First-principles data

1. CuBa₂O₃ (space group No. 71): r2SCAN+rVV10 calculated minimum direct band gap 1.03 eV
2. AgGaP2S6 (space group P2/c): hybrid DFT (HSE06) calculated minimum direct band gap 2.38 eV
3. vysotskite (PdS) (space group P42/m): hybrid DFT (HSE06) calculated minimum direct band gap 1.06 eV [expt.: band gap = 1.6 eV]
4. NaCdAs (space group Pnma): HSE06+D3 calculated minimum direct band gap 0.42 eV, density 5.49 g/cc, decomposition energy (negative if stable) -135 meV per atom
5. AlCuSeS (space group No. 25): hybrid DFT (HSE06) calculated minimum direct band gap 2.20 eV, density 4.15 g/cc, decomposition energy (negative if stable) 24 meV per atom
6. Sb₃O₆B (space group No. 176): DFT (r2SCAN) calculated minimum direct band gap 4.08 eV
7. InCs₃O₃ (space group No. 12): DFT (r2SCAN) calculated minimum direct band gap 2.74 eV
8. Y₄Ca₅O₁₁ (space group No. 12): hybrid DFT (HSE06) calculated minimum direct band gap 5.21 eV